Calculated properties

DFT (r2SCAN) predicts that V₉Ir intermetallic in C2/m, #12 has an optical absorption per unit volume of a small spherical particle in water between 400 and 700 nm of 10 μm²/μm³ and an optical absorption per unit volume of a small spherical particle in water between 700 and 1350 nm of 4.2 μm²/μm³.
DFT (r2SCAN) gives GeSiO4 in P3121 a compressive thermal stress along a per unit temperature rise in a fixed cell at room temperature of 1.0 MPa/K, a b-axis thermal pressure coefficient at room temperature of 1.0 MPa/K and a thermal pressure coefficient along the c axis at room temperature of 0.75 MPa/K.
r²SCAN+rVV10 predicts that Cs₃PaSn₂S₆ (cesium protactinium tin sulfide) in C2/m, #12 has a CB effective mass me* at 8° from the a* direction of 9.4 m₀, an electron effective mass along [010] of 14 m₀ and a conduction-band effective mass at 8° from the c axis of 17 m₀.
r²SCAN with HSE06 band edges predicts that Si on Ga's site in defect chalcopyrite ZnGa2S4 in I-4 (site 2c at 0 0.5 0.25, in the growth that favours it most) (remark: further charges may be stable) has a ΔHf (EF = E_VBM + Eg/2) of 0.22 eV.
r²SCAN and r²SCAN+rVV10 gives GaSeS in P1, #1 (remark: signs depend on the cell's orientation) an electro-optical coefficient r32 of -2.82 pm/V, an electro-optical coefficient r42 of 2.00 pm/V, an electro-optical coefficient r63 of 1.95 pm/V, an electro-optical coefficient r12 of -1.90 pm/V, an electro-optical coefficient r51 of 1.73 pm/V and an electro-optical coefficient r21 of -1.69 pm/V.
DFT (r2SCAN) predicts that ScFe4As12 in Im-3 has a net magnetization of 0.00 μB/atom.
SevenNet-l3i5+D3(BJ) (machine-learned potential) predicts that InSnSe (indium tin selenide) in R-3m, #166 has a lowest Γ-point phonon frequency excluding acoustic modes (imaginary reported as negative) of 26.22 cm-1.
DFT (r2SCAN) predicts that LaMg2Pd in Cmcm has an absorptive part of the interband relative permittivity at 3 eV of 7.9 and an absorptive part of the interband relative permittivity at 5 eV of 6.0.
PBEsol+DMFT gives GdRh₂In intermetallic in I4/mmm, #139 a largest lasting magnetic moment of any d shell in the paramagnetic regime of 0.034 Bohr magnetons, a largest instantaneous d-shell moment m_inst of 1.174 Bohr magnetons and an effective mass enhancement of 1.064.
HSE06 + SOC predicts that GaSb/Hg0.375Mg0.625Se on GaSb(110) (remark: this method failed a lab check: barrier for electrons) has a conduction band offset of Hg₀.₃₇₅Mg₀.₆₂₅Se with respect to GaSb of -0.541 eV.
DFT (r2SCAN) predicts that NaPtO₃ (sodium platinum oxide) in R-3, #148 has a DOS(EF) of 0.076 per eV per atom.
r²SCAN+rVV10 gives Ge–S glass (16 at.% Ge and 84 at.% S) (remark: a learned potential made the glass; its conductivities tend to be high) a minimum thermal conductivity at room temperature (Cahill-Pohl model) of 0.30 W/(m·K), a Cahill-Pohl lower limit to the thermal conductivity at high T of 0.30 W/(m·K), a compressional wave velocity of 2.42 km/s and a vT of 1.26 km/s.
r²SCAN+rVV10 predicts that Ca₂Bi₁₀O₁₇ (calcium bismuth oxide) in P1, #1 has a nearest-neighbour bond length d(Bi–O) of 2.02 Å and a nearest-neighbour bond length d(Ca–O) of 2.23 Å.
DFT (r2SCAN) predicts that the (001) surface of tetragonal WO3 in P4/ncc (ending in half a plane of O over W, 4 O, W and 2 O, from the bulk band edges) has a surface ionisation energy of 8.30 eV.
DFT (r2SCAN) predicts that Rb₂Mo₉S₁₁ (rubidium molybdenum sulfide) in R-3c, #167 has a principal component of the electric field gradient at the rubidium site of 1.90 ×10²¹ V/m², a Rb quadrupolar asymmetry parameter ηQ of 0.00, an abs(CQ) for Rb of 6.13 MHz and a highest Rb NQR frequency of 3.07 MHz.
DFT (r2SCAN) gives Ti₈CrGa₂ intermetallic in Immm, #71 an elastic constant C44 of 49.9 GPa, an elastic constant C55 of 63.6 GPa and an elastic constant C66 of 64.8 GPa.
PET-OMat-S (machine-learned potential) gives cesium bromide in P6₃/mmc, #194 (using the CsI cell parameters) a lowest Γ-point phonon frequency excluding acoustic modes (imaginary reported as negative) of 14.46 cm-1.
DFT (PBEsol) gives Mg₂Cd₂HgTe₅ (magnesium cadmium mercury telluride) in R3m, #160 (at 3 GPa) a lowest Γ-point phonon frequency excluding acoustic modes (imaginary reported as negative) of 14.60 cm-1.
anisotropic Eliashberg theory in r²SCAN gives Zr₄Mo₄Ge₃C₅ in P-3m1, #164 an anisotropic Eliashberg Tc (r2SCAN) of 7.6 K.
DFT (r2SCAN) predicts that Sr₆YAl(BO₃)₆ in R-3, #148 (absolute temperature 600 K) has a lattice thermal conductivity along the a axis within a single 100 nm grain of 1.3 W/(m·K), an intragrain lattice thermal conductivity along b for a grain size of 100 nm of 1.3 W/(m·K) and a lattice thermal conductivity along the c axis within a single 100 nm grain of 1.4 W/(m·K).
DFT (r2SCAN) gives a (1 1 0)-oriented sodalite-type tetracalcium trialuminate surface (remark: may be polar) a surface energy γ of 1.64 J m⁻².
r²SCAN with HSE06 band edges gives Nᵢ in wurtzite-derived cadmium germanium nitride (remark: further charges may be stable) a triple donor level (+3/+2) above Ev of 0.35 eV, a triple donor level (+3/+2) below Ec of 1.92 eV, a double donor level (+2/+1) above Ev of 1.06 eV, a double donor level (+2/+1) below Ec of 1.20 eV, a donor level (+1/0) above Ev of 1.78 eV and a donor level (+1/0) below Ec of 0.48 eV.
DFT (r2SCAN) gives L10 CoNi a calculated band gap Eg of 0.00 eV.
G0W0+BSE predicts that silica in Cc, #9 has a binding energy of the lowest Q = 0 exciton of 1.371 eV and an index of refraction at 589 nm (excitons included) of 1.490. As measured, it has a refractive index of 1.47 (tridymite, at 589 nm, average over directions). As measured, SiO2 (α-quartz, P3121) has an exciton binding energy of 0.6 eV (single crystal, approximate, absorption edge minus first exciton peak).
DFT (r2SCAN) gives LiLa₂SbO₆ in P2₁/c, #14 a mean phonon frequency ⟨ω⟩ for Li atoms of 309 cm-1, a mean phonon frequency ⟨ω⟩ for La atoms of 129 cm-1, a mean phonon frequency ⟨ω⟩ for Sb atoms of 246 cm-1 and a mean phonon frequency ⟨ω⟩ for O atoms of 401 cm-1.
r²SCAN+rVV10 with HSE06 band edges predicts that Ir(111) on Al2O3(01−12) (corundum structure) has an Ec − EF at the interface of 4.56 eV.
DFT (r2SCAN) predicts that Sr₄Pd₅Zn₃ intermetallic in P-6m2, #187 has a K0 of 56 GPa.
DFT (r2SCAN) predicts that Sc₆Co₂Ge (scandium cobalt germanide) in Immm, #71 has an absorptive part of the interband relative permittivity at 3 eV of 14 and an absorptive part of the interband relative permittivity at 5 eV of 8.2.
DFT (r2SCAN) gives Ga₂NAs in P3m1, #156 an electron-phonon resistivity at 300 K of 44.5 μΩ cm.
DFT-LDA predicts that Na₂ZrTeO₆ in R-3, #148 has a calculated smallest direct gap of 2.725 eV.
r²SCAN+rVV10 with HSE06 band edges predicts that Sᵢ in rock-salt barium sulfide in Fm-3m, #225 (at the defect's most favorable μ limit) (remark: further charges may be stable) has an E_f(q = +2, EF = E_VBM) of 0.33 eV, an E_f(q = +1, EF = E_VBM) of 0.89 eV, an E_f(q = 0, EF = E_VBM) of 1.36 eV and an E_f(q = -2, EF = E_VBM) of 6.94 eV.
r²SCAN+rVV10 predicts that a (0 0 1) slab of SnGe₂ (tin germanide) in Imma, #74 (9.0-Å-thick slab passivated with hydrogen) has a calculated smallest direct gap of 0.514 eV.